First-principles data

At the the RPA on a second structure type (on r²SCAN's orbitals) level, rock-salt RbF (Fm-3m) shows a RPA relative energy of the zinc-blende phase of 124 meV/atom and a magnitude of the RPA total-energy difference relative to the zincblende (B3) phase of 124 meV/atom.
According to r2SCAN, orthorhombic In13Bi3 (Amm2, no. 38) has a N(E_F) with SOC of 0.40 per eV per atom.